Computed values

Cs2PmUSe4 (P2/m) by r2SCAN+rVV10 -> local magnetic moment on U excluding 4f moments 2.66 Bohr magnetons